Computed values

ScMoO4 (Pbcn); r2SCAN+U; magnetization M: 0.00 μ_B/atom